Formula  Space group  System  Method  Result
ZnSc2Zr  No. 123  -  r²SCAN+SOC  near-Fermi-level density of states (DOS, window half-width ≈ 0.2 eV) 0.983 states/eV per atom; average band velocity magnitude at EF 2.370 10⁵ m/s
HfSn2Te6  No. 164  -  rVV10  near-Fermi-level density of states (DOS, window half-width ≈ 0.2 eV) 0.523 states/eV per atom
Ti4Ru3Ag  No. 47  with the lattice vectors of Ti4Ru3Cu  r²SCAN+D3(BJ)-ATM+SOC  near-Fermi-level density of states (DOS, window half-width ≈ 0.2 eV) 0.641 states/eV per atom
WIr5  No. 65  -  OFR2  near-Fermi-level density of states (DOS, window half-width ≈ 0.2 eV) 0.644 states/eV per atom